Formula	Space group	Case	Method	Emission width at 300 K (electron capture at charge 0) [eV]
Mg3(BO3)2	Pnnm	N on O's site, site 4g at 0.25 0.68 0	r2SCAN with HSE06 band edges	0.91